First-principles data

## Ag2CdSnSe4 (space group I-42m), holes
HSE06 + spin-orbit coupling results
Seebeck coefficient S at T = 300 K and doping concentration 1e+18 cm⁻³: 435 uV/K
Seebeck coefficient S at T = 300 K and doping concentration 1e+19 cm⁻³: 260 uV/K
Seebeck coefficient S at T = 300 K and doping concentration 1e+20 cm⁻³: 135 uV/K
Seebeck coefficient S at T = 300 K and doping concentration 1e+21 cm⁻³: 55 uV/K